Calculated properties

| formula | symmetry | case | theory | remark | result |
|---|---|---|---|---|---|
| tetragonal Mg4YLa15 | P4/mmm, no. 123 | - | r²SCAN | - | cell volume per atom 34.8 A^3/atom |
| triclinic C16H15IN2 | P-1, no. 2 | - | r²SCAN+rVV10 | - | energy above the ground-state hull 173 meV atom⁻¹; cohesive energy (E_coh) 5.02 eV atom⁻¹; density 1.73 g/cm^3; spin-orbit-corrected formation energy per atom -0.033 eV atom⁻¹ |
| CePO4 | P6222 | - | r²SCAN+U | - | avg. Bader vol. (Ce) 18.0 Å^3; avg. Bader vol. (P) 2.8 Å^3; avg. Bader vol. (O) 16.2 Å^3 |
| monoclinic AuRb6I3Br2 | C2/m, no. 12 | - | r²SCAN+rVV10 | - | average phonon frequency of the Rb atoms 70 1/cm; average phonon frequency of the Au atoms 39 1/cm; average phonon frequency of the I atoms 57 1/cm; average phonon frequency of the Br atoms 71 1/cm |
| tetragonal SnBe2GeAs4 | I-4, no. 82 | electron transport | r²SCAN+SOC | The undoped crystal's own electrons and holes change the coefficient by 10 μV/K or more up to 10¹⁸ per cm³ at 900 K, and the second set's often at heavier doping and lower temperature too. Those values hang on the gap, and on giving electrons and holes the same relaxation time. r2SCAN usually makes a gap too narrow. HSE06 gives these bands a gap of 1.19 eV | thermopower S with 1e+18 carriers/cm³ at room temperature -453 μV/K; thermopower S with 1e+19 carriers/cm³ at room temperature -263 μV/K; thermopower S with 1e+20 carriers/cm³ at room temperature -112 μV/K; thermopower S with 1e+21 carriers/cm³ at room temperature -40 μV/K |
| triclinic MoLiS2 | P-1, no. 2 | - | r²SCAN+SOC | The undoped crystal's own electrons and holes change the coefficient by 10 μV/K or more up to 10¹⁹ per cm³ at 900 K, and the second set's often at heavier doping and lower temperature too. Those values hang on the gap, and on giving electrons and holes the same relaxation time. r2SCAN usually makes a gap too narrow. HSE06 gives these bands a gap of 1.59 eV | intrinsic Seebeck coefficient at 600 K with DOS scattering -756 μV/K; intrinsic Seebeck coefficient at 900 K with DOS scattering -406 μV/K |
| Ga2Se3 | I41md | +1.2% biaxial strain in the (001) plane | PBEsol | - | static relative permittivity 8.9 |
| CuAlSSe | I212121 | - | r²SCAN | - | density 4.202 g/cm^3; nearest-neighbor distance averaged over all atoms 2.312 Å; cell length a 5.434 Å; lattice constant b 5.445 Å; cell parameter along the c axis 10.77 Å; average Cu-site bond length (4 nearest neighbors) 2.366 Å |
| monoclinic In3Ti4Y2C3 | C2/c, no. 15 | - | r²SCAN | - | avg. Bader vol. (Y) 15.5 Å^3; avg. Bader vol. (Ti) 10.6 Å^3; avg. Bader vol. (In) 27.5 Å^3; avg. Bader vol. (C) 15.6 Å^3 |
| ScYN2 | P4/nmm | - | rSCAN | - | harmonic mean of the directional hole effective masses 0.371 m_0 |
| monoclinic Ti2MnS6 | C2/m, no. 12 | - | r²SCAN+rVV10 | - | Θ_CW 68 K |
| tetragonal Ga10PdSr2 | I4/mmm, no. 139 | - | r²SCAN | - | spectral reflectance R(λ) at 450 nm 58 %; spectral reflectance R(λ) at 550 nm 58 %; spectral reflectance R(λ) at 633 nm 58 %; spectral reflectance R(λ) at 650 nm 57 % |
| spinel Cr4InLiO8 | - | - | HSE06 | - | calculated bandgap energy 4.11 eV |
| trigonal sodium hexafluorostannate(IV) | P-31m, no. 162 | - | HSE06+BSE | - | binding energy of the first direct exciton 2.904 eV; energy of the lowest optically active exciton 5.089 eV; n at 589 nm including e–h interaction 1.473 |
| single-layer MoSi2N4 on an osmium(0001) electrode | - | - | r²SCAN+rVV10 | - | unrelaxed work of separation W_sep 0.446 J m⁻²; sheet-to-surface distance 3.437 Å; contact work function 5.399 eV; vacuum level change (sheet-covered minus bare surface) -0.896 eV |
| triclinic NiSe4 | P1, no. 1 | - | r²SCAN+rVV10 | - | cell volume per atom 22.8 A^3/atom |
| CuS2 | R-3m | - | r²SCAN | - | smallest sulfur–sulfur separation d_min 2.03 Å; shortest Cu–S distance 2.43 Å |
| yttrium diboride in contact with zinc oxide (000-1) | - | - | r²SCAN | - | specific interface energy γ_i -4.22 J m⁻² |
| cubic Ag3La3Sb4 | I-43d, no. 220 | - | r²SCAN | - | formation enthalpy -0.91 eV atom⁻¹ |
| triclinic Ti2CrNa2Se6 | P-1, no. 2 | - | r²SCAN | without LO-TO splitting | maximum zone-center phonon frequency (no LO-TO splitting) 305 1/cm |
| Er3Pd8Sb4 | Fm-3m | - | r²SCAN | 4f moments left out | net spin moment 0.00 μB per atom |
| Ba3Ge6O9N4 | P3 | electrons | HSE06+SOC | - | thermopower S with 1e+18 carriers/cm³ at room temperature -373 μV/K; thermopower S with 1e+19 carriers/cm³ at room temperature -186 μV/K; thermopower S with 1e+20 carriers/cm³ at room temperature -56 μV/K |
| TiS2 | P63mc | holes | r²SCAN+SOC | The undoped crystal's own electrons and holes change the coefficient by 10 μV/K or more up to 10¹⁸ per cm³ at 300 K, up to 10²⁰ at 600 K and up to 10²⁰ at 900 K, and the second set's often at heavier doping and lower temperature too. Those values hang on the gap, and on giving electrons and holes the same relaxation time. r2SCAN usually makes a gap too narrow. HSE06 gives these bands a gap of 0.68 eV | thermopower S with 1e+18 carriers/cm³ at room temperature 271 μV/K; thermopower S with 1e+19 carriers/cm³ at room temperature 231 μV/K; thermopower S with 1e+20 carriers/cm³ at room temperature 104 μV/K; thermopower S with 1e+21 carriers/cm³ at room temperature 37 μV/K |
| orthorhombic Hg3MgO4 | Cmmm, no. 65 | - | LDA | doubtful: it includes the strain energy of another functional's geometry | formation enthalpy -1.03 eV atom⁻¹ |